DFT results

| Crystal | Symmetry | Functional | Result |
|---|---|---|---|
| GeAs2 | Pa-3 | r²SCAN | unit-cell volume 248.9 Å³; number of formula units Z 4; volume per atom 20.74 Å³ |
| intermetallic WNb2 | P-3m1 | LDA | conventional cell volume 49.47 Å³; number of atoms in the cell 3 |
| Al2SeO6 | Pnnm | HSE | unit cell volume (18 atoms) 168.5 Å³; volume per atom 9.360 Å³ |
| CoCr2O8 | P-1 | r2SCAN+U | unit cell volume (Z = 1) 145.3 Å³ |
| TiVGeC | P-3m1 | r²SCAN | conventional cell volume 99.92 Å³; number of formula units Z 2 |
| Sr2CrSnO6 (strontium chromium tin oxide) | P4/mmm | r2SCAN+U | unit cell volume (Z = 1) 123.3 Å³ |
| Cu2Ga2Se3Te | C2 | LDA | unit cell volume 357.8 Å³; number of formula units Z 2 |
| HfZr5Au2N2 (hafnium zirconium gold nitride) | I4/mmm | GGA-PBEsol | unit cell volume 341.3 Å³; number of formula units Z 2 |